At the r²SCAN level, Er2Co2Sn in Immm (remark: 4f moments left out) shows a net magnetic moment per formula unit of 1.47 μB.
At the r²SCAN level, TiNiAl in P4122 shows a net magnetic moment per formula unit of 1.07 μB.
At the r²SCAN level, palmierite-type Ba3Nb2O8 shows a net magnetic moment per formula unit of 0.00 μB.
At the r²SCAN level, Ac2Rh3Zn in R-3m shows a net magnetic moment per formula unit of 0.00 μB.
At the GGA-PBE level, VSe in P6_3/mmc (remark: not the ground state) shows a net magnetic moment per formula unit of 2.25 μB.
According to r²SCAN+rVV10, La6Co2C in C2/m has a net magnetic moment per formula unit of 0.47 μB.
At the GGA-PBEsol level, CrNi5Cu2 in I4/mmm shows a net magnetic moment per formula unit of 1.19 μB.
According to PBE+U, Y4CoO7 in P-1 has a net magnetic moment per formula unit of 0.00 μB.